Calculated properties

| compound | space group | case | method | ΔE vs. competing-phase mixture (PBEsol) [meV per atom] |
|---|---|---|---|---|
| Bi2SnO6 | P312 | compare: mixture | PBEsol against the same mixture relaxed again | 47 |